Computed values

## monoclinic ZrO2, pair made of a F dopant on an O site and a Zr vacancy
DFT (r2SCAN) results
remark: F_O–v_Zr can rearrange into a lower defect
lowest energy found relative to the nearest pair (charge -3, 3.61 Å apart): 0.84 eV
lowest energy found relative to the nearest pair (charge -3, 3.75 Å apart): 0.94 eV
lowest energy found relative to the nearest pair (charge -3, 3.96 Å apart): 0.91 eV
lowest energy found relative to the nearest pair (charge -3, 4.31 Å apart): 0.89 eV
lowest energy found relative to the nearest pair (charge -3, 4.57 Å apart): 0.91 eV
lowest energy found relative to the nearest pair (charge -3, 4.81 Å apart): 0.88 eV

## InGaZnO4 (space group P2/m, #10), pair made of a Si dopant on a Ga site and Zn on the Ga site, ordered mixed crystal
DFT (r2SCAN) results
lowest energy found relative to the nearest pair (charge 0, 4.51 Å apart): 0.13 eV
lowest energy found relative to the nearest pair (charge 0, 4.61 Å apart): 0.20 eV